First-principles data

Crystal & Space group & Theory & Remark & Result \\
\hline
LiUO3 & #161 & CHGNet 0.3.0 (machine-learned potential) & - & cell volume (hexagonal axes, 30 atoms) 393.8 Å³; volume per atom 13.13 Å³ \\
KCuIn2Se4 & #121 & PBEsol & - & cell volume 464.4 Å³; number of formula units Z 2; volume per atom 29.03 Å³ \\
TiTaRuNi3 & #160 & MACE-MPA-0 (machine-learned potential) & - & cell volume (hexagonal axes) 241.8 Å³; number of atoms in the cell 18 \\
AuSn & #123 & r2SCAN & - & cell volume (Z = 1) 43.67 Å³ \\
CdSiN2 & #187 & PBE+D3(BJ) & - & cell volume 57.56 Å³; number of atoms in the cell 4; volume per atom 14.39 Å³ \\
Ca3Sc8ThO16 & #4 & r2SCAN & - & cell volume 669.2 Å³; number of atoms in the cell 56; volume per atom 11.95 Å³ \\
ordered Cs0.5K0.5AgF3 & #97 & LDA & doubtful & cell volume (20 atoms) 316.8 Å³; volume per atom 15.84 Å³ \\
Ta3In & #123 & PBEsol & - & cell volume 73.44 Å³; number of formula units Z 1 \\
nitrogen & #71 & r2SCAN+D3(BJ) & doubtful: two programs disagree under rev-vdW-DF2 & cell volume 77.83 Å³; number of atoms in the cell 4; volume per atom 19.46 Å³ \\
SrAlTaO5 & #15 & r2SCAN & - & cell volume (Z = 4) 425.0 Å³; volume per atom 13.28 Å³ \\
PtPdAuGa & #99 & PBEsol & - & cell volume 60.22 Å³; number of formula units Z 1; volume per atom 15.05 Å³ \\
K5AgO2Po & #123 & PBEsol & - & cell volume (Z = 1) 268.7 Å³ \\